{"formula": "(010)-oriented Bi₂BaB₄O₁₀ surface", "sg": "P2₁/c, #14", "case": "a half-occupied layer of O termination above O, BaBO₂, B, BO, Bi, O, Bi, BO, 2 O, 2 O, BO, Bi, O, Bi, BO, B, BaBO₂, O and 4 O, from the bulk band edges", "xc": "HSE06", "surface electron affinity [eV]": 2.4}
{"formula": "(101̄4)-oriented O3-CrNaO₂ surface", "sg": "R3̄m, #166", "case": "O termination above NaCr, from the bulk band edges", "xc": "r²SCAN+U", "surface electron affinity [eV]": 0.9}
{"formula": "(001)-oriented C₆H₈Cl₂O₄Pb₂ surface", "sg": "P2₁/c, #14", "case": "Cl (out of HOCl) termination above PbH (out of PbHCO), a half-occupied layer of H, HCl (out of HOCl), O (out of HOCl), a half-occupied layer of H, CO (out of PbHCO), C, C, C, C, PbHCO, 2 H, HOCl, HO (out of HOCl) and 2 H, from the bulk band edges", "xc": "r²SCAN+rVV10", "surface electron affinity [eV]": 3.2}
{"formula": "(101̄4)-oriented CdMgTeSe surface", "sg": "R3m, #160", "case": "Cd termination above Te, from the bulk band edges", "xc": "r²SCAN+rVV10", "surface electron affinity [eV]": 3.6}
{"formula": "CaTlI3", "case": "Hg substituting for Tl in a sheet, 1 in 6", "xc": "LDA", "remark": "doubtful", "electron affinity [eV]": 4.8}
{"formula": "(001)-oriented AlMnF₅ surface", "sg": "Cmcm, #63", "case": "a half-occupied layer of Mn termination above 2 F, from the bulk band edges", "xc": "r²SCAN+U", "surface electron affinity [eV]": 2.7}
{"formula": "MgPdF4", "sg": "Cmmm", "case": "(010) surface, 6.7 Å film", "xc": "HISS", "remark": "doubtful", "surface electron affinity [eV]": 6.7}
{"formula": "(100)-oriented ZnBa₂S₃ surface", "sg": "Pnma, #62", "case": "Zn termination above S, from the bulk band edges", "xc": "r²SCAN+rVV10", "surface electron affinity [eV]": 2.9}
{"formula": "(100)-oriented Al₂GaAs₃ surface", "sg": "Pmn2₁, #31", "case": "12.1 Å film", "xc": "HSE06", "surface electron affinity [eV]": 4.0}
{"formula": "(001)-oriented SnGa₄Sb₂Se surface", "sg": "I4̄2m, #121", "case": "a half-occupied layer of Sb termination above 2 Ga, from the bulk band edges", "xc": "r²SCAN+rVV10", "surface electron affinity [eV]": 4.4}
{"formula": "InScS₂", "case": "(112̄0)-oriented slab, about 7 Å thick (on the ordered crystal's own axes)", "xc": "r2SCAN", "electron affinity [eV]": 4.0}
{"formula": "alpha-quartz-type GaAsO4", "sg": "P3121", "case": "(10-11) surface, ending in half a plane of Ga over GaO, from the bulk band edges", "xc": "r2SCAN", "surface electron affinity [eV]": 5.1}
{"formula": "(010)-oriented C₁₂H₂₄MgO₂ surface", "sg": "P1̄, #2", "case": "H (out of H₂C) termination above H (out of 4 H), H, a half-occupied layer of C, a half-occupied layer of C, 3 H (out of 4 H), H, HC (out of H₂C) and H₂C, from the bulk band edges", "xc": "HSE06", "surface electron affinity [eV]": -0.7}
{"formula": "BaGeF6", "sg": "R-3m", "case": "(11-20) surface, ending in 2 F over BaGeF2, from the bulk band edges", "xc": "r2SCAN", "surface electron affinity [eV]": 2.5}
{"formula": "(101̄0)-oriented Al₂Ga₃InN₆ surface", "sg": "P31m, #157", "case": "9.6 Å film", "xc": "r2SCAN", "surface electron affinity [eV]": 3.9}
{"formula": "ThCs₂I₆", "case": "(111)-oriented slab, about 14 Å thick (on the ordered crystal's own axes), with Cl for the outermost I", "xc": "PBEsol", "electron affinity [eV]": 2.2}